Simulation summary

When NbO$_{2}$ [P2$_{1}$/c] is calculated with r2SCAN meta-GGA, the G is 96.7 GPa, the Young's modulus of elasticity is 255 GPa, the Poisson's ratio ν is 0.32, the density is 6.37 g cm⁻³, the modulus of hydrostatic compression is 228 GPa and the universal anisotropy is 0.38. In the lab, NbO2 (I41/a) shows a density of 5.9 g/cm³ (single crystal, 293 K). In the lab, NbO2 (tetragonal, I41/a) shows a shear modulus of 97.7 GPa (298 K, Hill average from single-crystal constants, ultrasonic pulse), a Poisson's ratio of 0.319 (296 K, Hill average from single-crystal constants, ultrasonic pulse) and a bulk modulus of 234.19 GPa (296 K, isothermal, Hill average from single-crystal constants, ultrasonic pulse).
We ran r²SCAN+rVV10 on Te$_{2}$W [R3m] and found that its G is 29 GPa and its Young's modulus of elasticity is 69 GPa. Measurements on Te2W (Pmn21) find a Young's modulus of 149.1 GPa (monolayer).